DFT results

With HSE06, we obtain for Mg6SeS5 (space group C2/m) a BTE-calculated a-axis lattice thermal conductivity κL at T = 300 K at the HSE06 level of 6.02 W/mK, a lattice thermal conductivity along the b axis at 300 K from the Boltzmann transport equation with HSE06 of 5.66 W/mK, a phonon thermal conductivity along c at 300 K from Boltzmann transport calculations with the HSE06 hybrid functional of 6.07 W/mK, a Λ50 at 300 K (phonon BTE, HSE06) of 38.2 nm, a mean lattice contribution to the thermal conductivity at 300 K with all elements monoisotopic (Boltzmann equation, HSE06) of 5.91 W/mK and a four-phonon scattering fraction for heat-carrying phonons at 300 K (BTE, HSE06) of 10.4 %.